Computed values

NiHf2S4 (Cm, no. 8), 600 K; DFT (r2SCAN); lattice contribution to the thermal conductivity along a within one grain of size 100 nm: 1.8 W/m-K; κ_L along b in a single 100 nm grain: 3.4 W/m-K; grain-interior phonon thermal conductivity parallel to c at 100 nm grain size: 2.8 W/m-K
LaY2TaO7 (Cmcm, no. 63), 300 K; DFT (r2SCAN); lattice contribution to the thermal conductivity along a within one grain of size 100 nm: 2.7 W/m-K; κ_L along b in a single 100 nm grain: 2.4 W/m-K; grain-interior phonon thermal conductivity parallel to c at 100 nm grain size: 3.8 W/m-K
AgSiF5 (C2/c, no. 15), 300 K; DFT (r2SCAN); lattice contribution to the thermal conductivity along a within one grain of size 100 nm: 2.2 W/m-K; κ_L along b in a single 100 nm grain: 0.53 W/m-K; grain-interior phonon thermal conductivity parallel to c at 100 nm grain size: 1.0 W/m-K
Ba2MgB6O12 (R-3), at 300 K; DFT (r2SCAN); lattice contribution to the thermal conductivity along a within one grain of size 100 nm: 2.4 W/m-K; κ_L along b in a single 100 nm grain: 2.4 W/m-K; grain-interior phonon thermal conductivity parallel to c at 100 nm grain size: 1.4 W/m-K
CaMgSn (P-62m, no. 189), 300 K; DFT (r2SCAN); lattice contribution to the thermal conductivity along a within one grain of size 100 nm: 2.0 W/m-K; κ_L along b in a single 100 nm grain: 2.0 W/m-K; grain-interior phonon thermal conductivity parallel to c at 100 nm grain size: 2.4 W/m-K
ThNF (R-3m, no. 166), 600 K; DFT (r2SCAN); lattice contribution to the thermal conductivity along a within one grain of size 100 nm: 3.8 W/m-K; κ_L along b in a single 100 nm grain: 3.8 W/m-K; grain-interior phonon thermal conductivity parallel to c at 100 nm grain size: 1.8 W/m-K
FeVSe2 (P-4m2), at 600 K; r2SCAN+rVV10 (remark: metallic, and in good metals electrons carry most of the heat; the lattice part leaves out scattering by electrons, so may be too high); lattice contribution to the thermal conductivity along a within one grain of size 100 nm: 4.7 W/m-K; κ_L along b in a single 100 nm grain: 4.7 W/m-K; grain-interior phonon thermal conductivity parallel to c at 100 nm grain size: 0.56 W/m-K
Ca4DyO(BO3)3 (Cm, no. 8), 300 K; DFT (r2SCAN); lattice contribution to the thermal conductivity along a within one grain of size 100 nm: 1.3 W/m-K; κ_L along b in a single 100 nm grain: 1.2 W/m-K
Hf2N2S (Immm, no. 71), 300 K; DFT (r2SCAN); lattice contribution to the thermal conductivity along a within one grain of size 100 nm: 12 W/m-K; κ_L along b in a single 100 nm grain: 11 W/m-K; grain-interior phonon thermal conductivity parallel to c at 100 nm grain size: 3.6 W/m-K
K3DySi2O7 (P63/mcm, no. 193), 300 K; DFT (r2SCAN); lattice contribution to the thermal conductivity along a within one grain of size 100 nm: 1.1 W/m-K; κ_L along b in a single 100 nm grain: 1.1 W/m-K; grain-interior phonon thermal conductivity parallel to c at 100 nm grain size: 1.2 W/m-K
CuCoPtS4 (Imma, no. 74), 600 K; DFT (r2SCAN); lattice contribution to the thermal conductivity along a within one grain of size 100 nm: 5.0 W/m-K; κ_L along b in a single 100 nm grain: 5.6 W/m-K; grain-interior phonon thermal conductivity parallel to c at 100 nm grain size: 4.4 W/m-K
InGaF6 (R-3, no. 148), 600 K; DFT (r2SCAN); lattice contribution to the thermal conductivity along a within one grain of size 100 nm: 2.5 W/m-K; κ_L along b in a single 100 nm grain: 2.5 W/m-K; grain-interior phonon thermal conductivity parallel to c at 100 nm grain size: 3.2 W/m-K
La3NiInS7 (P63, no. 173), 300 K; DFT (r2SCAN); lattice contribution to the thermal conductivity along a within one grain of size 100 nm: 0.76 W/m-K; κ_L along b in a single 100 nm grain: 0.76 W/m-K; grain-interior phonon thermal conductivity parallel to c at 100 nm grain size: 1.2 W/m-K
RbZrS2F (P21/m), at 300 K; r2SCAN+rVV10; lattice contribution to the thermal conductivity along a within one grain of size 100 nm: 0.85 W/m-K; κ_L along b in a single 100 nm grain: 2.8 W/m-K; grain-interior phonon thermal conductivity parallel to c at 100 nm grain size: 0.49 W/m-K
K2SnAs2S6 (P-3), at 600 K; r2SCAN+rVV10; lattice contribution to the thermal conductivity along a within one grain of size 100 nm: 0.97 W/m-K; κ_L along b in a single 100 nm grain: 0.97 W/m-K; grain-interior phonon thermal conductivity parallel to c at 100 nm grain size: 0.42 W/m-K
RbNdW2O8 (C2/c), at 300 K; DFT (r2SCAN); lattice contribution to the thermal conductivity along a within one grain of size 100 nm: 2.2 W/m-K; κ_L along b in a single 100 nm grain: 1.8 W/m-K; grain-interior phonon thermal conductivity parallel to c at 100 nm grain size: 2.7 W/m-K
LaZrSbO6 (P312, no. 149), 300 K; DFT (r2SCAN); lattice contribution to the thermal conductivity along a within one grain of size 100 nm: 4.1 W/m-K; κ_L along b in a single 100 nm grain: 4.1 W/m-K; grain-interior phonon thermal conductivity parallel to c at 100 nm grain size: 3.5 W/m-K
SrGa2(P2O7)2 (P-1, no. 2), 300 K; DFT (r2SCAN); lattice contribution to the thermal conductivity along a within one grain of size 100 nm: 2.8 W/m-K; κ_L along b in a single 100 nm grain: 2.9 W/m-K; grain-interior phonon thermal conductivity parallel to c at 100 nm grain size: 2.1 W/m-K
LaMg2ZnP3 (P63/mmc, no. 194), 600 K; DFT (r2SCAN); lattice contribution to the thermal conductivity along a within one grain of size 100 nm: 3.7 W/m-K; κ_L along b in a single 100 nm grain: 3.7 W/m-K; grain-interior phonon thermal conductivity parallel to c at 100 nm grain size: 1.1 W/m-K
AlVO4 (Cmcm, no. 63), 300 K; DFT (r2SCAN); lattice contribution to the thermal conductivity along a within one grain of size 100 nm: 15 W/m-K; κ_L along b in a single 100 nm grain: 13 W/m-K; grain-interior phonon thermal conductivity parallel to c at 100 nm grain size: 14 W/m-K
Ca2FeNbO6 (P21/c, no. 14), 600 K; r2SCAN+U; lattice contribution to the thermal conductivity along a within one grain of size 100 nm: 2.6 W/m-K; κ_L along b in a single 100 nm grain: 2.5 W/m-K; grain-interior phonon thermal conductivity parallel to c at 100 nm grain size: 2.6 W/m-K
KZn4SbO7 (P63mc, no. 186), 300 K; DFT (r2SCAN); lattice contribution to the thermal conductivity along a within one grain of size 100 nm: 3.5 W/m-K; κ_L along b in a single 100 nm grain: 3.5 W/m-K; grain-interior phonon thermal conductivity parallel to c at 100 nm grain size: 3.0 W/m-K
CaVP2O7 (P-1, no. 2), 300 K; r2SCAN+U; lattice contribution to the thermal conductivity along a within one grain of size 100 nm: 2.2 W/m-K; κ_L along b in a single 100 nm grain: 3.0 W/m-K; grain-interior phonon thermal conductivity parallel to c at 100 nm grain size: 2.4 W/m-K
Ca2P2Se6 (P21/c, no. 14), 600 K; DFT (r2SCAN); lattice contribution to the thermal conductivity along a within one grain of size 100 nm: 0.50 W/m-K; κ_L along b in a single 100 nm grain: 0.54 W/m-K; grain-interior phonon thermal conductivity parallel to c at 100 nm grain size: 0.50 W/m-K
SrMnSeO6 (P312), at 600 K; r2SCAN+U; lattice contribution to the thermal conductivity along a within one grain of size 100 nm: 5.6 W/m-K; κ_L along b in a single 100 nm grain: 5.6 W/m-K; grain-interior phonon thermal conductivity parallel to c at 100 nm grain size: 2.4 W/m-K
Na2MnGe2Se6 (I4/mcm), at 300 K; r2SCAN+rVV10; lattice contribution to the thermal conductivity along a within one grain of size 100 nm: 0.60 W/m-K; κ_L along b in a single 100 nm grain: 0.60 W/m-K; grain-interior phonon thermal conductivity parallel to c at 100 nm grain size: 1.2 W/m-K
Ca3ZnGe5O14 (P321), at 300 K; DFT (r2SCAN); lattice contribution to the thermal conductivity along a within one grain of size 100 nm: 1.3 W/m-K; κ_L along b in a single 100 nm grain: 1.3 W/m-K; grain-interior phonon thermal conductivity parallel to c at 100 nm grain size: 1.7 W/m-K
claudetite (As2O3) (P21/c, no. 14), 300 K; r2SCAN+rVV10; lattice contribution to the thermal conductivity along a within one grain of size 100 nm: 2.6 W/m-K; κ_L along b in a single 100 nm grain: 0.96 W/m-K; grain-interior phonon thermal conductivity parallel to c at 100 nm grain size: 2.0 W/m-K
CaGa4O7 (C2/c, no. 15), 600 K; DFT (r2SCAN); lattice contribution to the thermal conductivity along a within one grain of size 100 nm: 2.5 W/m-K; κ_L along b in a single 100 nm grain: 2.4 W/m-K; grain-interior phonon thermal conductivity parallel to c at 100 nm grain size: 3.9 W/m-K
RbHoO2 (R-3m, no. 166), 300 K; DFT (r2SCAN); lattice contribution to the thermal conductivity along a within one grain of size 100 nm: 7.9 W/m-K; κ_L along b in a single 100 nm grain: 7.9 W/m-K; grain-interior phonon thermal conductivity parallel to c at 100 nm grain size: 3.3 W/m-K
stillwellite-type PrGeBO5 (P31, no. 144), 300 K; DFT (r2SCAN); lattice contribution to the thermal conductivity along a within one grain of size 100 nm: 2.0 W/m-K; κ_L along b in a single 100 nm grain: 2.0 W/m-K; grain-interior phonon thermal conductivity parallel to c at 100 nm grain size: 3.9 W/m-K
LiSrAs (Pnma, no. 62), 300 K; DFT (r2SCAN); lattice contribution to the thermal conductivity along a within one grain of size 100 nm: 1.8 W/m-K; κ_L along b in a single 100 nm grain: 2.7 W/m-K; grain-interior phonon thermal conductivity parallel to c at 100 nm grain size: 1.5 W/m-K